When the Si_Hf-Sc_Hf complex in monoclinic HfO2 in P21/c, monoclinic is calculated with r2SCAN (remark: some electrons of Sc_Hf–Si_Hf(-3) may be the host's own), the transition level above valence band (-2/-3) is 4.62 eV.

We ran PBE0 on the Va_O-In_Zn complex in OZn and found that its transition level above valence band (+3/+1) is 1.07 eV.

We ran r2SCAN on the Cu_i-C_Si complex in α-quartz O2Si in P3221, trigonal (remark: the host may rearrange around C_Si–Cu_i(-1); C_Si–Cu_i can rearrange into a lower defect) and found that its transition level above valence band (0/-1) is 4.43 eV.

We ran r2SCAN with HSE06 band edges on C_O in baddeleyite-type NNbO (remark: further charges may be stable) and found that its transition level above valence band (+2/+1) is 1.93 eV, its transition level below conduction band (+2/+1) is 0.84 eV, its transition level above valence band (+1/-2) is 1.97 eV and its transition level below conduction band (+1/-2) is 0.79 eV.

When Ge_i in GeTe4Y4 in C2/m, monoclinic is calculated with HSE06 (remark: further charges may be stable), the transition level above valence band (+2/+1) is 0.14 eV, the transition level below conduction band (+2/+1) is 0.03 eV, the transition level above valence band (+1/0) is 0.17 eV and the transition level below conduction band (+1/0) is 0.00 eV.

We ran HSE06 on B_i in melt-quenched amorphous Hf2Si2N2O5 (site-averaged) (remark: this method failed its lab check in oxides; a learned potential made the glass) and found that its transition level above valence band (+3/+2) is 2.92 eV, its transition level below conduction band (+3/+2) is 1.46 eV, its transition level above valence band (+2/+1) is 1.86 eV, its transition level below conduction band (+2/+1) is 2.52 eV, its transition level above valence band (+3/+1) is 2.39 eV and its transition level below conduction band (+3/+1) is 1.99 eV.

We ran HSE06 on Va_O in beta-BeO (remark: further charges may be stable) and found that its transition level above valence band (+2/+1) is 3.79 eV, its transition level below conduction band (+2/+1) is 5.35 eV, its transition level above valence band (+1/0) is 3.96 eV, its transition level below conduction band (+1/0) is 5.18 eV, its transition level above valence band (0/-2) is 8.01 eV and its transition level below conduction band (0/-2) is 1.13 eV.

We ran r2SCAN with HSE06 band edges on Va_Ga in luzonite-type In0.25Ga0.75P in P-43m, cubic (remark: further charges may be stable) and found that its transition level above valence band (+3/+1) is 0.18 eV, its transition level below conduction band (+3/+1) is 1.87 eV, its transition level above valence band (+1/-2) is 1.00 eV, its transition level below conduction band (+1/-2) is 1.04 eV, its transition level above valence band (-2/-3) is 1.15 eV and its transition level below conduction band (-2/-3) is 0.89 eV.

We ran HSE06 on S_i in BaPt2S3 in P41212, tetragonal and found that its transition level above valence band (+1/0) is 0.06 eV and its transition level below conduction band (+1/0) is 2.02 eV.

When N_O in Li2O7W2 in P-1, triclinic (Wyckoff site 2i, x = 0.05, y = 0.11, z = 0.63) is calculated with r2SCAN with HSE06 band edges, the transition level above valence band (0/-1) is 2.34 eV and the transition level below conduction band (0/-1) is 2.77 eV.

We ran HSE06 on La_Sr in GaLaO4Sr in I4mm, tetragonal (remark: further charges may be stable) and found that its transition level above valence band (+1/0) is 4.77 eV and its transition level below conduction band (+1/0) is 0.01 eV.

We ran r2SCAN with HSE06 band edges on interstitial Y in YSc5N6 in C2/m (remark: further charges may be stable) and found that its transition level above valence band (+3/+2) is 0.95 eV, its transition level below conduction band (+3/+2) is 0.01 eV, its transition level above valence band (+2/+1) is 0.95 eV, its transition level below conduction band (+2/+1) is 0.00 eV, its transition level above valence band (+1/0) is 0.95 eV and its transition level below conduction band (+1/0) is 0.00 eV.